Computed values

Formula	Functional	Unit cell volume [Å³]	Number of atoms in the cell
pyrite-type PtN2	HISS	107.6	12